We ran rMS-RPBEl on ordered Rb0.5K1.5N2F (Cm) and found that its calculated band gap is 0.00 eV. When the 1s core orbital of boron in W2B (I4/mcm) is calculated with HSE06, the XPS binding energy referenced to E_F is 188.47 eV. We ran r2SCAN on In2Ga4O9 (P-3c1) and found that its net spin moment is 0.00 μB per atom. We ran r²SCAN with HSE06 band edges on the As(S) defect in IrSiS (P21/c) (remark: further charges may be stable) and found that its unpaired electron number in the q = 0 state is 1 and its unpaired electron number in the q = -1 state is 0.00.